DFT results

NaBa3Eu3Si6O20 (Ama2)
functional: r2SCAN meta-GGA
shortest Si–O bond length: 1.58 Å
shortest Eu–O bond length: 2.28 Å
shortest Na–O bond length: 2.38 Å
shortest Ba–O bond length: 2.62 Å

TiAu4Zn3 (P4/mmm)
functional: r2SCAN meta-GGA
shortest Au–Zn bond length: 2.75 Å
shortest Ti–Au bond length: 2.75 Å

CsAgAlF6 (Pnma, no. 62)
functional: r2SCAN meta-GGA
shortest Al–F bond length: 1.80 Å
shortest Ag–F bond length: 2.05 Å
shortest Cs–F bond length: 3.05 Å

Li6Gd(BO3)3 (P2_1/c, no. 14)
functional: r2SCAN meta-GGA
shortest B–O bond length: 1.35 Å
shortest Li–O bond length: 1.85 Å
shortest Gd–O bond length: 2.32 Å